DFT results

Ni16CoFe6Si7O40 (Imm2) by DFT-r2SCAN -> shear modulus of elasticity 90 GPa, Young modulus 235 GPa
trigonal Lu3SeS2 (P-3m1) by DFT-r2SCAN -> shear modulus of elasticity 44 GPa, Young modulus 115 GPa
monoclinic FeCoSi (C2/m) by DFT-r2SCAN -> shear modulus of elasticity 100 GPa
LaV2Fe9 (R-3m) by DFT-r2SCAN -> shear modulus of elasticity 64.5 GPa, Young modulus 165 GPa, Poisson ratio (ν) 0.28, ρ_calc 7.26 g/cm³, bulk modulus −V(∂P/∂V) 125 GPa, Ranganathan–Ostoja-Starzewski anisotropy index 0.31
trigonal MgSn3Se4S2Cl2 (P-3m1) by r2SCAN+rVV10 -> shear modulus of elasticity 18 GPa, Young modulus 45 GPa
hexagonal ordered Zr0.5Ti0.5Mn2 (P6_3mc) by DFT-r2SCAN -> shear modulus of elasticity 83 GPa, Young modulus 187 GPa
tetragonal Ca3ZnO4 (P4/mmm) by DFT-r2SCAN -> shear modulus of elasticity 79.4 GPa, Young modulus 196 GPa, Poisson ratio (ν) 0.23, ρ_calc 4.04 g/cm³, bulk modulus −V(∂P/∂V) 123 GPa, Ranganathan–Ostoja-Starzewski anisotropy index 0.01
tetragonal TaNiIrZn (I-4m2) by DFT-r2SCAN -> shear modulus of elasticity 79.8 GPa, Young modulus 215 GPa, Poisson ratio (ν) 0.35, ρ_calc 14.9 g/cm³, bulk modulus −V(∂P/∂V) 238 GPa, Ranganathan–Ostoja-Starzewski anisotropy index 2.8